## C<sub>10</sub>H<sub>12</sub>N<sub>4</sub>O<sub>4</sub> in P2<sub>1</sub>, no. 4
r²SCAN+rVV10 results
E<sub>hull</sub>: 222 meV per atom
atomisation energy per atom: 4.84 eV per atom
mass density: 1.65 g/cc

## Zn<sub>4</sub>BeS<sub>5</sub> in I-4m2, no. 119, manganese-for-zinc substitution, 4e (0, 0, 0.2), under optimal growth conditions for forming this defect
r²SCAN with HSE06 band edges results
remark: further charges may be stable
E<sub>f</sub>(q = -1, E<sub>F</sub> = E<sub>VBM</sub>): 4.08 eV

## FeIr2Mg3 in P4/mmm
HSE06 results
remark: not the ground state
min. optical phonon freq. at Γ (imag. as negative): 83.66 cm-1

## Y<sub>15</sub>C<sub>19</sub> in P4/mnc, no. 128
r2SCAN results
ΔH<sub>f</sub>: -0.47 eV per atom

## Fe<sub>7</sub>GaN<sub>2</sub> in Fm-3m, no. 225
r2SCAN results
EFG V<sub>zz</sub> (Ga): 0.00 ×10²¹ V/m²
EFG V<sub>zz</sub> (N): 0.00 ×10²¹ V/m²

## In<sub>3</sub>Sn<sub>2</sub>Bi<sub>2</sub> in Immm, no. 71
r²SCAN+rVV10 results
ε<sub>2</sub> at 3 eV excluding the intraband (Drude) term: 11
ε<sub>2</sub> at 5 eV excluding the intraband (Drude) term: 2.3

## CoNiB in Aem2, no. 39, (100) plane strained biaxially by +1.5%, remaining dimensions unchanged
PET-OMat-S (machine-learned potential) results
strain energy E<sub>s</sub>: 6.751 meV per atom
avg. in-plane stress (+ = tension): 7.979 GPa

## BaGaTeO6 in P-31c
r2SCAN results
Te 5s PDOS per atom integrated over occupied states: 0.7
tellurium 5s band centre (filled states only, Fermi level at zero): -8.85 eV
Te 5p PDOS per atom integrated over occupied states: 1.2
tellurium 5p band centre (filled states only, Fermi level at zero): -4.75 eV
O 2p PDOS per atom integrated over occupied states: 5.0
oxygen 2p band centre (filled states only, Fermi level at zero): -2.06 eV

## CoFe<sub>2</sub>ScIn<sub>2</sub>AlO<sub>10</sub> in R3m, no. 160
r²SCAN+U results
incompressibility: 188 GPa

## SrNpO4 in C2/m
r2SCAN results
E<sub>hull</sub>: 66 meV per atom
atomisation energy per atom: 6.13 eV per atom
mass density: 7.77 g/cc
ΔH<sub>f</sub> (incl. SOC): -3.246 eV per atom

## BaLaO2Cl in P4mm
r²SCAN+rVV10 results
average Bader volume of Ba: 26.1 Å^3
average Bader volume of La: 23.0 Å^3
average Bader volume of O: 17.4 Å^3
average Bader volume of Cl: 36.8 Å^3

## Ga3Al3P4Sb2 in P3m1
HSE06 results
calculated lowest direct bandgap: 0.652 eV
Voigt–Reuss–Hill shear modulus: 44.38 GPa
VRH Young's modulus: 110.6 GPa
elastic modulus C<sub>11</sub>: 136.6 GPa
elastic modulus C<sub>12</sub>: 41.01 GPa
elastic modulus C<sub>13</sub>: 36.00 GPa

## Ir<sub>3</sub>Ge(110) surface in I4/mcm, no. 140, terminated by a half layer of Ir<sub>2</sub>Ge<sub>2</sub> over Ir
r2SCAN results
direction-averaged surface stress (tensile positive): 3.5 N/m

## MnNbVO6 in Cm, at 300 K
r²SCAN+U results
median mean free path of heat-carrying phonons: 4.3 nm
median group velocity of heat-carrying phonons: 3.1 km/s
median phonon scattering time for heat-carrying modes: 1.6 ps

## orthorhombic Sb<sub>2</sub>Se<sub>3</sub>(100)/cubic RuS<sub>2</sub>(100) stack
r²SCAN+rVV10 with HSE06 band edges results
ΔE<sub>v</sub> (Sb<sub>2</sub>Se<sub>3</sub> relative to RuS<sub>2</sub>): 0.755 eV
ΔE<sub>c</sub> (Sb<sub>2</sub>Se<sub>3</sub> relative to RuS<sub>2</sub>): 0.347 eV

## ordered Rb<sub>0.5</sub>K<sub>2.5</sub>P in P3m1, (0001) plane strained biaxially by +1.5%
r2SCAN results
min. optical phonon freq. at Γ (imag. as negative): 48.62 cm-1

## layered LiVO<sub>2</sub>
vdW-DF3-opt2 results
volume: 8.5 Å³ per atom

## trigonal CaMg<sub>2</sub>N<sub>2</sub>(0001) covered by antiperovskite Na<sub>3</sub>OCl(100)
r²SCAN+rVV10 results
work of separation: 0.929 J/m²
shortest nearest-neighbour distance across the interface: 2.04 Å
interface dipole barrier: -0.707 eV

## Sn<sub>4</sub>GeTe<sub>5</sub> in I4, no. 79
PET-OMat-S (machine-learned potential) results
remark: doubtful: the cells may differ in a second way, such as a distortion that only some of them made, so their differences needn't come from the stated change; without LO-TO splitting
highest Γ-point phonon frequency: 135 cm-1

## Cs<sub>3</sub>BiTe<sub>3</sub> in P2<sub>1</sub>3, no. 198
r²SCAN+rVV10 results
ΔH<sub>f</sub>: -0.99 eV per atom

## NbIrGa in P-62m, no. 189
r2SCAN results
volume: 15.5 Å³ per atom

## Co3Ni in P63/mmc
r²SCAN with spin-orbit coupling in second variation results
orbital contribution μ<sub>L</sub> to the moment of the most magnetic atom in r²SCAN: 0.067 μ_B

## SrIrTeO6 in P312, (10-10) surface, ending in Te over 2 O
r2SCAN results
work function Φ: 4.93 eV

## Tl<sub>2</sub>CdSiTe<sub>4</sub> in I-42m, no. 121
r²SCAN+rVV10 results
ΔH<sub>f</sub>: -0.35 eV per atom

## TiTa<sub>8</sub> in I4/mmm, no. 139
r2SCAN results
d(log moment)/d(log volume): 9.80
bulk modulus B: 186 GPa

## YbCoGa<sub>5</sub> in P4/mmm, no. 123
r2SCAN results
spectral position of the reflectivity minimum: 660 nm
reflectivity at the dip: 53 %

## CsLiDy<sub>2</sub>S<sub>4</sub> in Cmcm, no. 63
r²SCAN+rVV10 shifted to the HSE06 gap results
index of refraction along a at a wavelength of 589 nm: 2.39
n<sub>b</sub>(589 nm): 2.33
refractive index along the c axis at 589 nm: 2.36

## CuGa3 in Immm
r2SCAN results
real permittivity ε′ at 633 nm: -19
imaginary part of the dielectric function at 633 nm: 38

## TaSnSe<sub>2</sub>(11-20) surface in P-6m2, no. 187, film 10.2 angstroms in thickness
rVV10 results
work function Φ: 4.30 eV

## Na<sub>2</sub>LiGaAs<sub>2</sub> in Cmce, no. 64
r2SCAN results
per-axis rms displacement of Na atoms from equilibrium at 298 K: 0.146 Å
per-axis rms displacement of Li atoms from equilibrium at 298 K: 0.126 Å
per-axis rms displacement of Ga atoms from equilibrium at 298 K: 0.097 Å
per-axis rms displacement of As atoms from equilibrium at 298 K: 0.098 Å

## BaZr<sub>2</sub>F<sub>11</sub> in Ibam, no. 72
r2SCAN results
mean atoms-in-molecules (AIM) charge on Ba: 1.79 e
mean atoms-in-molecules (AIM) charge on Zr: 2.90 e
mean atoms-in-molecules (AIM) charge on F: -0.69 e

## In2GeTe4 in I-42m
r²SCAN+rVV10 results
plasma frequency ω<sub>p</sub>: 0.27 eV
√⟨v_F²⟩: 2.33 ×10⁵ m/s
lowest Drude plasma frequency: 0.24 eV
maximum plasma energy ħω_p: 0.29 eV